Simulation summary

crystal, space group, functional, remark, result
Ru2O3, R-3c, SCAN+rVV10, -, "cell volume (hexagonal axes, 30 atoms) 312.1 Å³"
Ti6Sn2O, I4/mmm, r²SCAN, -, unit cell volume (18 atoms) 291.6 Å³; volume per atom 16.20 Å³
Na2ZnSiTe4, I-4, r²SCAN, -, volume of the unit cell 525.7 Å³; number of formula units Z 2
TmIn3, Pm-3m, rev-vdW-DF2, -, cell volume (4 atoms) 96.08 Å³
Pd4Ge, P-1, revTPSS, -, unit cell volume 145.3 Å³; number of atoms in the cell 10
Mg3CuO4, Pm-3m, GGA-PBEsol, -, unit cell volume 74.00 Å³; number of formula units Z 1; volume per atom 9.251 Å³
Li3MnAgAs2, I212121, r²SCAN, -, unit-cell volume 463.7 Å³; number of formula units Z 4
ScIrRhAl, I-4m2, r²SCAN, -, unit cell volume 118.8 Å³; number of atoms in the cell 8; volume per atom 14.85 Å³
LaCu2SnGe, I4mm, r2SCAN+SOC, -, cell volume (10 atoms) 198.7 Å³
BaBi4Te4Se3, P-3m1, optB86b-vdW, -, volume of the unit cell (12 atoms) 398.9 Å³
ZnGeS3, R3c, PBE+D3(BJ), -, conventional cell volume (hexagonal axes) 542.6 Å³; number of formula units Z 6
ordered Sr0.2Ca0.8S, C2/m, GGA-PBEsol, -, cell volume (20 atoms) 463.8 Å³; volume per atom 23.19 Å³
Zr3Sn3Ta2N2, Fmmm, GGA-PBEsol, -, cell volume (40 atoms) 718.3 Å³
RhGa5, I4/mcm, r²SCAN, -, conventional cell volume (Z = 4) 400.6 Å³
AgMg2AlTe4, I-42m, r2SCAN+rVV10, -, unit cell volume (Z = 2) 508.8 Å³
ZnTe, P63/mmc, PET-OMAD-S (machine-learned potential), -, volume of the conventional unit cell (Z = 2) 91.81 Å³; volume per atom 22.95 Å³
Li2PbOs2O7, I4/mmm, r²SCAN, -, unit-cell volume (Z = 2) 269.3 Å³
SrZn2, Imma, r²SCAN, -, cell volume V (12 atoms) 280.0 Å³
AgCoTe2, R-3m, GGA-PBEsol, -, "unit-cell volume (hexagonal axes, Z = 3) 285.0 Å³; volume per atom 23.75 Å³"
CoPtAl2, P3m1, EAM (force field), doubtful: it relaxed to a cell whose proportions differ from the given one's by over 8%, cell volume (12 atoms) 175.9 Å³; volume per atom 14.66 Å³
Hg3AsSe3SI, P63mc, PBE+D3(BJ), -, volume of the unit cell 500.1 Å³; number of atoms in the cell 18
InNbP2O8, C2/m, r²SCAN, -, volume of the unit cell (24 atoms) 375.0 Å³; volume per atom 15.63 Å³
LaSi2NbO8, I-4m2, r²SCAN, -, unit-cell volume (24 atoms) 284.6 Å³
CsAuF5, C2/m, HSE, -, cell volume V 276.3 Å³; number of atoms in the cell 14